{"compound": "Ta2Ni3Ir", "space_group": "R-3m", "method": "SevenNet-l3i5 (machine-learned potential)", "lowest optical-branch frequency at the BZ center (negative for an imaginary mode) [cm⁻¹]": 32.69}
{"compound": "AlB3P2As2", "space_group": "P3m1", "method": "SevenNet-l3i5 (machine-learned potential)", "remark": "doubtful: it relaxed to a cell whose proportions differ from the given one's by over 8%", "lowest optical-branch frequency at the BZ center (negative for an imaginary mode) [cm⁻¹]": 61.74}
{"compound": "D019 MoCo3", "method": "r2SCAN", "lowest optical-branch frequency at the BZ center (negative for an imaginary mode) [cm⁻¹]": 130.1}
{"compound": "Al5P4As", "space_group": "Imm2", "system": "at 8 GPa", "method": "PBEsol", "lowest optical-branch frequency at the BZ center (negative for an imaginary mode) [cm⁻¹]": 76.12, "Tr(κ_L)/3 at 300 K [W m⁻¹ K⁻¹]": 29.28, "κ_l,avg (300 K, no isotope scattering) [W m⁻¹ K⁻¹]": 29.28}
{"compound": "cubic thallium fluorosilicate", "space_group": "Fm-3m", "method": "PBEsol", "lowest optical-branch frequency at the BZ center (negative for an imaginary mode) [cm⁻¹]": 43.77}
{"compound": "Ca2Pd3Ag", "space_group": "R-3m", "method": "PBEsol", "lowest optical-branch frequency at the BZ center (negative for an imaginary mode) [cm⁻¹]": 58.09, "300 K lattice-scattering resistivity in the basal plane [μΩ-cm]": 12.62, "phonon-limited electrical resistivity ρ_c at 300 K [μΩ-cm]": 9.543, "electron-phonon coupling constant λ": 0.175, "mean free path of electrons at 300 K [nm]": 14.71}
{"compound": "beta-dimagnesium silicide", "method": "SG4", "lowest optical-branch frequency at the BZ center (negative for an imaginary mode) [cm⁻¹]": 261.1}
{"compound": "VAu3", "space_group": "I4/mmm", "method": "HSE06", "remark": "not the ground state", "lowest optical-branch frequency at the BZ center (negative for an imaginary mode) [cm⁻¹]": 37.35}
{"compound": "ordered ZnS0.5Te0.5", "space_group": "P3m1", "method": "HSE06", "lowest optical-branch frequency at the BZ center (negative for an imaginary mode) [cm⁻¹]": 37.13}
{"compound": "K2SrCd2S4", "space_group": "C2/m", "system": "keeping the K2SrZn2S4 lattice", "method": "PBEsol", "lowest optical-branch frequency at the BZ center (negative for an imaginary mode) [cm⁻¹]": 50.29}
{"compound": "W2TaMo3", "space_group": "P4mm", "method": "EAM (force field)", "lowest optical-branch frequency at the BZ center (negative for an imaginary mode) [cm⁻¹]": 85.72}
{"compound": "BN", "space_group": "P-6m2", "system": "at 1.5 GPa", "method": "r²SCAN+rVV10", "lowest optical-branch frequency at the BZ center (negative for an imaginary mode) [cm⁻¹]": 66.12}
{"compound": "LaMn2Ga2", "space_group": "I4/mmm", "method": "MACE-MPA-0 (machine-learned potential)", "remark": "not the ground state", "lowest optical-branch frequency at the BZ center (negative for an imaginary mode) [cm⁻¹]": 80.43}
{"compound": "Zn3CdAl2P2N8", "space_group": "P1", "method": "HSE06", "lowest optical-branch frequency at the BZ center (negative for an imaginary mode) [cm⁻¹]": 112.5}
{"compound": "Ga2Al4P5As", "space_group": "P3m1", "method": "PET-OMAD-S (machine-learned potential)", "lowest optical-branch frequency at the BZ center (negative for an imaginary mode) [cm⁻¹]": 48.27}
{"compound": "ZnGeO3 (zinc metagermanate)", "space_group": "P-1", "system": "keeping the ZnTiO3 lattice", "method": "r²SCAN+D3(BJ)", "lowest optical-branch frequency at the BZ center (negative for an imaginary mode) [cm⁻¹]": 89.32, "ε_∞ (isotropic average)": 3.241, "polarization-averaged long-wavelength refractive index": 1.800}
{"compound": "RbSbTe2", "space_group": "R3m", "method": "PET-OMat-S (machine-learned potential)", "lowest optical-branch frequency at the BZ center (negative for an imaginary mode) [cm⁻¹]": 50.85}
{"compound": "BaPdZnAs2", "space_group": "I-4m2", "method": "PBEsol", "lowest optical-branch frequency at the BZ center (negative for an imaginary mode) [cm⁻¹]": -37.56}
{"compound": "Ca2Co3Pt", "space_group": "R-3m", "method": "MACE-MPA-0 (machine-learned potential)", "lowest optical-branch frequency at the BZ center (negative for an imaginary mode) [cm⁻¹]": 67.11}
{"compound": "BaMoO4 (barium molybdate(VI))", "space_group": "Cmcm", "method": "PET-OMat-S (machine-learned potential)", "lowest optical-branch frequency at the BZ center (negative for an imaginary mode) [cm⁻¹]": 11.55}
{"compound": "NaAgAl2S4", "space_group": "I-4", "method": "HSE06", "lowest optical-branch frequency at the BZ center (negative for an imaginary mode) [cm⁻¹]": 61.16}
{"compound": "wurtzite beryllium telluride", "system": "(11-20)-plane biaxial strain: +1.5%", "method": "r2SCAN", "lowest optical-branch frequency at the BZ center (negative for an imaginary mode) [cm⁻¹]": 70.22, "Tr(κ_L)/3 at 300 K [W m⁻¹ K⁻¹]": 51.75, "basal-plane (⊥ c) lattice thermal conductivity at T = 300 K [W m⁻¹ K⁻¹]": 52.43, "phonon thermal conductivity along the c-axis at 300 K [W m⁻¹ K⁻¹]": 50.39, "κ_l,avg (300 K, no isotope scattering) [W m⁻¹ K⁻¹]": 91.72}
{"compound": "L12 CrNi3", "method": "PBEsol", "lowest optical-branch frequency at the BZ center (negative for an imaginary mode) [cm⁻¹]": 219.0}
{"compound": "Au2AgSn4", "space_group": "R-3m", "method": "PET-OMAD-S (machine-learned potential)", "lowest optical-branch frequency at the BZ center (negative for an imaginary mode) [cm⁻¹]": 30.78}
{"compound": "RbLiWO4", "space_group": "I-4", "system": "-3.6% uniaxial strain along [001]", "method": "LDA", "lowest optical-branch frequency at the BZ center (negative for an imaginary mode) [cm⁻¹]": 89.77}
{"compound": "BaPtCd3", "space_group": "I4mm", "method": "PBEsol", "lowest optical-branch frequency at the BZ center (negative for an imaginary mode) [cm⁻¹]": 57.08}
{"compound": "RhAl3", "space_group": "C2/c", "method": "PET-OMAD-S (machine-learned potential)", "lowest optical-branch frequency at the BZ center (negative for an imaginary mode) [cm⁻¹]": 119.6}
{"compound": "SrCuYSe3", "space_group": "P21/m", "method": "r2SCAN", "lowest optical-branch frequency at the BZ center (negative for an imaginary mode) [cm⁻¹]": 52.67, "Tr(κ_L)/3 at 300 K [W m⁻¹ K⁻¹]": 1.810, "κ_l,avg (300 K, no isotope scattering) [W m⁻¹ K⁻¹]": 1.822}
{"compound": "Sc6As2PSe3", "space_group": "C2/m", "system": "+1.2% uniaxial strain along [100]", "method": "PBEsol", "lowest optical-branch frequency at the BZ center (negative for an imaginary mode) [cm⁻¹]": 90.96}
{"compound": "matlockite-type PbFBr", "method": "PBEsol", "lowest optical-branch frequency at the BZ center (negative for an imaginary mode) [cm⁻¹]": 41.66}
{"compound": "La2SrSnO6", "space_group": "R-3", "method": "PET-OMAD-S (machine-learned potential)", "lowest optical-branch frequency at the BZ center (negative for an imaginary mode) [cm⁻¹]": 106.4}
{"compound": "MoSi2-type Au2Al", "method": "SevenNet-0 (machine-learned potential)", "lowest optical-branch frequency at the BZ center (negative for an imaginary mode) [cm⁻¹]": 46.80}